Simulation summary

When zinc indium sulfide (Zn$_2$In$_2$S$_5$) in P6$_3$mc is calculated with r2SCAN+rVV10 shifted to the HSE06 gap, the theoretical absorption onset relative to the band gap is 0.08 eV, the direct absorption onset at α = 10 μm⁻¹ is 2.30 eV, the 589 nm absorption coefficient due to k-conserving transitions is 5.6 per μm and the η$_{max}$ of an ideal 0.5 μm thick solar cell (direct transitions only) is 22.3 %.
When the (011) surface of nickel gallium arsenide (Ni$_3$Ga$_2$As) in Pnma (ISPIN = 1) is calculated with DFT-r2SCAN, the workfunction is 4.8 eV.
We ran DFT (LDA) on hafnium titanium nitride (Hf$_2$Ti$_5$N$_7$) in R$\bar{3}$m and found that its density of states N(E) averaged over approximately E$_F$ ± 0.4 eV is 0.391 states/eV per atom.
When Sr$_2$CuNiGeSi in Pmm2 is calculated with MACE-MPA-0 (machine-learned potential) (remark: doubtful: it relaxed to a cell whose proportions differ from the given one's by over 8%), the atomic volume is 24 Å3/atom.
We ran DFT-r2SCAN on Ba$_2$Pd$_6$BAs in R$\bar{3}$m and found that its Ba-site V$_{zz}$ is -2.65 ×10²¹ V/m², its η of the EFG at Ba is 0.00, its magnitude of the Ba quadrupole coupling constant is 15.1 MHz, its highest ν$_{NQR}$(Ba) is 7.57 MHz, its B-site V$_{zz}$ is 0.36 ×10²¹ V/m² and its η of the EFG at B is 0.00.
When V$_2$Rh$_6$Pt intermetallic in C2/m is calculated with DFT-r2SCAN, the ρλ along the worst axis is 13.3 ×10⁻¹⁶ Ω m².
When Ba2Ag4CuGe3 in P-4m2 is calculated with WC, the theoretical VBM–CBM gap is 0.0 eV.
When C$_{16}$H$_{12}$O in P$\bar{1}$ is calculated with r2SCAN+rVV10, the elastic stiffness constant C$_{11}$ is 16.2 GPa, the elastic stiffness constant C$_{12}$ is 7.8 GPa, the elastic stiffness constant C$_{13}$ is 9.0 GPa, the elastic stiffness constant C$_{22}$ is 26.9 GPa, the elastic stiffness constant C$_{23}$ is 2.2 GPa and the elastic stiffness constant C$_{33}$ is 22.6 GPa.
When silver vanadium iodide (AgVI$_3$) in R$\bar{3}$ is calculated with r2SCAN+U+rVV10, the conduction-band effective mass is 1.80 m₀.
When hemimorphite (Zn$_4$Si$_2$O$_7$(OH)$_2$·H$_2$O) is calculated with DFT-r2SCAN, the theoretical VBM–CBM gap is 3.8 eV.
When Ag2Au4Al in Cmmm is calculated with DFT-r2SCAN, the reflectance at 450 nm is 73 %, the reflectance at 550 nm is 83 %, the reflectance at 633 nm is 82 % and the reflectance at 650 nm is 82 %.
We ran r2SCAN+rVV10 on amorphous HfYAlLaO$_x$N$_y$ (Hf:Y:Al:La = 48:20:17:15, O:N = 50:50) (remark: a learned potential made the glass) and found that its mean Born effective charge of aluminum is 2.71 e, its mean Born effective charge of hafnium is 4.41 e, its mean Born effective charge of lanthanum is 4.24 e, its mean Born effective charge of nitrogen is -3.12 e, its mean Born effective charge of oxygen is -2.58 e and its mean Born effective charge of yttrium is 3.78 e.
When CdHg2S2Se in R3m (-2.25% biaxial strain in the (0001) plane) is calculated with PET-OMAD-S (machine-learned potential), the atomic volume is 26 Å3/atom.
We ran DFT-r2SCAN on lanthanum cobalt iridium phosphide (LaCoIrP$_2$) in I$\bar{4}$m2 and found that its La 5d PDOS per atom integrated over occupied states is 2.2, its DOS-weighted average of E − E$_F$ over occupied La 5d states is -3.10 eV, its La 4f PDOS per atom integrated over occupied states is 0.2, its DOS-weighted average of E − E$_F$ over occupied La 4f states is -1.85 eV, its Co 3d PDOS per atom integrated over occupied states is 7.9 and its DOS-weighted average of E − E$_F$ over occupied Co 3d states is -2.30 eV.
We ran DFT-HSE06 on GaAl$_5$P$_3$As$_3$ in Pmm2 (constrained to the GaAl$_5$P$_3$Sb$_3$ lattice) and found that its theoretical direct gap E$_g$,dir is 1.966 eV.
When strontium vanadium oxide (SrV$_2$O$_5$) in Pmmn is calculated with DFT-HSE06 (remark: without scattering by spins), the κ$_{lat}$ (a axis, 300 K, HSE06 BTE) is 8.65 W/(m·K), the HSE06-BTE κ$_l$ ∥ b at room temperature is 6.47 W/(m·K), the HSE06 κ$_{ph}$(300 K) along the crystallographic c axis from the Peierls–Boltzmann equation is 4.08 W/(m·K), the average isotopically pure lattice thermal conductivity at room temperature (BTE, HSE06) is 6.43 W/(m·K) and the κ$_L$ along the highest-κ$_L$ direction (BTE, HSE06, 300 K) is 8.65 W/(m·K).